Simulation summary

DD-RSH-CAM predicts that a La substitutional on Ti in rhombohedral barium titanate (remark: further charges may be stable) has a ZPL (e⁻ capture at q = 0) of 3.91 eV, a Franck–Condon relaxation energy on electron trapping by the 0 charge state of 1.31 eV, an average vibrational quantum for electron capture by a centre of charge 0 of 53 meV, a lower-bound estimate of the Huang–Rhys parameter S for electron trapping in charge state 0 of 24.6, a classical electron capture barrier for charge state 0 of 1.29 eV and a luminescence band maximum for radiative capture of an electron by the defect with charge 0 of 2.60 eV.
r2SCAN+rVV10 with HSE06 band edges gives interstitial H in BiAl2Se4 in P4/nnc a zero-phonon line energy E_ZPL for capture of a hole by the defect with charge -1 of 1.76 eV, a Franck–Condon shift for hole capture at charge -1 of 1.14 eV, a peak photon energy emitted if hole capture by the -1 charge state is radiative of 0.63 eV and an emission linewidth at room temperature for hole capture by the -1 charge state of 0.60 eV.